Simulation summary

We ran BEEF-vdW on N3ReSr [Cc, no. 9] and found that its unit cell volume is 411.0 Å³ and its number of formula units Z is 4.
We ran PBEsol on AuBi [P63/mmc] and found that its conventional cell volume is 100.1 Å³ and its number of formula units Z is 2.
We ran PBE+U on Sr5V2BiO10 [Cm] and found that its conventional cell volume is 542.9 Å³ and its number of formula units Z is 2.
We ran MACE-MPA-0 (machine-learned potential) on coloradoite (HgTe) and found that its unit-cell volume (8 atoms) is 296.5 Å³ and its volume per atom is 37.07 Å³.